Ca2 Pt1 Zn5 (Cmcm, #63); r²SCAN; energy of formation: -0.43 eV/atom
Cu9 Mn3 P7 Tb2 (P-6, #174); r²SCAN; colour CIELAB (L*): 76; colour CIELAB (a*): -1; colour CIELAB (b*): 3; colour CIELAB (C*): 3
Np1 Te6 Tl3 Y2 (C2/m, #12); r2SCAN+rVV10; mean electron mass: 0.58 m_e
Rb2Fe2Br7 (P1); r2SCAN+U+rVV10; nearest neighbours (Fe–Br): 2.34 Å; nearest neighbours (Rb–Br): 3.36 Å
RhSn (P213); r²SCAN; states at Fermi level with spin-orbit coupling: 0.22 per eV per atom
Mg3Pb3P2TeO14 (P321), Ge substituting for P, 1 in 4; mTASK; net spin moment of the cell: 0.999 μB; largest spin moment on one atom: 0.111 μB
TiAl3-type VPd3; optB88-vdW; net moment: 0.15 μB/atom
Ba1 Bi2 O1 Sr3 (I4mm, #107); r2SCAN+rVV10; elongation of the equilibrium shape: 1; mean surface energy of the equilibrium shape: 0.64 J/m²